Calculated properties

In the lab, MoC (phase not stated) shows a Sommerfeld coefficient of 4.4 mJ/(mol K²) (nearly stoichiometric, composition closest to 1:1). PBEsol+DMFT predicts that gamma-MoC [P-6m2, no. 187] has a Sommerfeld constant of 1.028 mJ/(mol K²).
PBEsol+DMFT gives Co2OS [Pmmn] a Sommerfeld constant of 8.996 mJ/(mol K²).
PBEsol+DMFT predicts that orthorhombic MoCoPt2 [Cmcm, no. 63] has a Sommerfeld constant of 23.592 mJ/(mol K²).
PBEsol+DMFT predicts that a (110) thin film of MoMn2Al (thickness ≈ 8 Å, In substituted for the outermost Al) has a Sommerfeld constant of 49.72 mJ/(mol K²).
PBEsol+DMFT predicts that Ti3Au [P4/mmm] (+1% biaxial strain in the (001) plane) has a Sommerfeld constant of 12.976 mJ/(mol K²).
PBEsol+DMFT predicts that hexagonal Y2RuFe3 [P6_3/mmc, no. 194] has a Sommerfeld constant of 78.78 mJ/(mol K²).
PBEsol+DMFT predicts that TiTaNb [I4mm] has a Sommerfeld constant of 16.155 mJ/(mol K²).
PBEsol+DMFT gives RhIrCu4 [P4/mmm] a Sommerfeld constant of 17.718 mJ/(mol K²).
PBEsol+DMFT predicts that Mn2AlB2 MAB phase has a Sommerfeld constant of 20.500 mJ/(mol K²).
PBEsol+DMFT predicts that CoPdNi3 [Imm2] has a Sommerfeld constant of 132.40 mJ/(mol K²).
PBEsol+DMFT predicts that the (110) face of tetragonal ZrTa2Fe3 [P4/mmm, no. 123] (8.6 Å thin film) has a Sommerfeld constant of 23.370 mJ/(mol K²).
PBEsol+DMFT predicts that monoclinic Ti2VSe6 [C2/m, no. 12] has a Sommerfeld constant of 24.273 mJ/(mol K²).
PBEsol+DMFT predicts that the (110) face of tetragonal ZrPdAg [I4mm, no. 107] (4.9 Å thin film) has a Sommerfeld constant of 6.543 mJ/(mol K²).
PBEsol+DMFT predicts that hexagonal CoIr3Ge2 [P-6m2, no. 187] (at 6 GPa) has a Sommerfeld constant of 11.280 mJ/(mol K²).
PBEsol+DMFT gives RhNi3 [Pm-3m] a Sommerfeld constant of 30.980 mJ/(mol K²).
PBEsol+DMFT predicts that hexagonal Mo2Co3Ni [P-6m2, no. 187] has a Sommerfeld constant of 43.014 mJ/(mol K²).
PBEsol+DMFT predicts that TiIrCuIn [F-43m] (+0.8% biaxial strain in the (111) plane) has a Sommerfeld constant of 8.672 mJ/(mol K²).
PBEsol+DMFT gives tetragonal Co3RuAl2 [P4mm, no. 99] a Sommerfeld constant of 66.66 mJ/(mol K²).
PBEsol+DMFT gives rhombohedral TiIr2RhAl4 [R-3m, no. 166] (remark: not the ground state) a Sommerfeld constant of 21.888 mJ/(mol K²).
PBEsol+DMFT gives trigonal Co2NiAg3 [P3m1, no. 156] ((0001) biaxial strain, ε = +1%) a Sommerfeld constant of 138.54 mJ/(mol K²).
PBEsol+DMFT gives VS2 [R3m] a Sommerfeld constant of 11.361 mJ/(mol K²).
PBEsol+DMFT gives the (100) face of tetragonal La2YNi2B2N3 [I4/mmm, no. 139] (3.6 Å thin film) a Sommerfeld constant of 5.79 mJ/(mol K²).
PBEsol+DMFT predicts that tetragonal TaNb2Mo5 [I4/mmm, no. 139] has a Sommerfeld constant of 10.832 mJ/(mol K²).
PBEsol+DMFT predicts that tetragonal Co2NiGa [P4/mmm, no. 123] has a Sommerfeld constant of 68.76 mJ/(mol K²).